Calculated properties

(11-20)-oriented Fe4CoAl2 surface (space group R-3m), slab: large
functional: learned potential, on a structure that it relaxed and DFT didn't
COOH adsorption energy E_ads by machine-learned force field (MLFF-optimised geometry, not re-optimised with DFT): -1.19 eV
HCOO adsorption energy E_ads by machine-learned force field (MLFF-optimised geometry, not re-optimised with DFT): -1.67 eV
adsorption energy of COOH relative to that of HCOO from a machine-learned interatomic potential (geometry optimized with the potential, not with DFT): 0.478 eV